First-principles data

| Compound | Symmetry | Method | Density of states within about 0.4 eV of the Fermi level [states/eV per atom] |
|---|---|---|---|
| Sc2ZrN2 | Immm, orthorhombic | GGA-PBEsol | 0.477 |